First-principles data

Ti₂Ni₃In₂ (R3̄m) was studied in r2SCAN, where its average Ti Bader charge equals 1.37 e, its average Ni Bader charge equals -0.95 e and its average In Bader charge equals 0.06 e.